DFT results

NdTeF [#129]
functional: SevenNet-l3i5 (machine-learned potential)
unit cell volume: 136.3 Å³
number of atoms in the cell: 6

ZnRuGe [#43]
functional: r²SCAN
unit cell volume (24 atoms): 331.4 Å³

Zn2GdLiGe2 [#194]
functional: r²SCAN
unit cell volume: 214.3 Å³
number of formula units Z: 2
volume per atom: 17.86 Å³

Ti2HfN3 [#139]
functional: PBEsol
unit cell volume: 121.4 Å³
number of atoms in the cell: 12

BiNiSr2 [#62]
functional: PBEsol
unit cell volume: 476.6 Å³
number of atoms in the cell: 16

Ba8SrCa3N4Bi4 [I4/mmm]
functional: PBEsol
unit cell volume: 1203 Å³
number of formula units Z: 2

TeO2 [#113]
functional: r²SCAN+rVV10
unit cell volume (Z = 2): 101.4 Å³

BAlSb2 [#8]
functional: PBEsol
unit cell volume (Z = 2): 153.5 Å³
volume per atom: 19.19 Å³

Sc5GeTa18S36 [#149]
functional: r²SCAN+rVV10
unit cell volume: 1120 Å³
number of formula units Z: 1

CuFeSe2 [P-42m]
functional: vdW-DF-cx
unit cell volume (Z = 2): 159.0 Å³

matlockite-type BaFBr
functional: PBE+SOC
unit cell volume: 158.1 Å³
number of formula units Z: 2

La4Sr3O9 [#146]
functional: SevenNet-0 (machine-learned potential)
unit cell volume (hexagonal axes, Z = 3): 907.9 Å³